Within r²SCAN+rVV10, C₂H₇O₈PSr (space group P2₁/c, No. 14) is found to have a B/G of 1.93, a longitudinal sound velocity vL of 5.37 km/s, a sound velocity vT (shear mode) of 2.97 km/s, an average elastic wave velocity vm of 3.31 km/s, a Debye temperature (ΘD) of 468 K and a minimum phonon thermal conductivity of 1.4 W m-1 K-1.

Within r²SCAN with spin–orbit coupling, hole carriers in Au₂Bi (space group Fd3̄m, No. 227) (remark: The undoped crystal's own electrons and holes change the coefficient by 10 μV/K or more up to 10²¹ per cm³ at 300 K, up to 10²¹ at 600 K and up to 10²¹ at 900 K, and the second set's often at heavier doping and lower temperature too. Those values, of which some even have their sign reversed, hang on the overlap, and on giving electrons and holes the same relaxation time. r2SCAN can close a real gap) is found to have a thermopower at 600 K for a doping level of 1e+18 cm⁻³ of -1 uV/K, a thermopower at 600 K for a doping level of 1e+19 cm⁻³ of -1 uV/K, a thermopower at 600 K for a doping level of 1e+20 cm⁻³ of -1 uV/K and a thermopower at 600 K for a doping level of 1e+21 cm⁻³ of 0 uV/K.